formula & symmetry & method & In–Sb nearest-neighbor distance [Å] & In–Bi nearest-neighbor distance [Å] & Ba–Sb nearest-neighbor distance [Å] \\
\hline
Bi$_2$In$_2$Ba$_2$Sb & C2/m, monoclinic & r2SCAN+rVV10 & 2.84 & 3.20 & 3.34 \\